DFT results

Formula & Symmetry & Functional & Result \\
\hline
double perovskite NbInCa2O6 & - & HSEsol & cell volume V (Z = 2) 242.8 Å³; volume per atom 12.14 Å³ \\
Ga2Nb3 & #127 & PET-OMAD-S (machine-learned potential) & unit cell volume 164.0 Å³; number of formula units Z 2; volume per atom 16.40 Å³ \\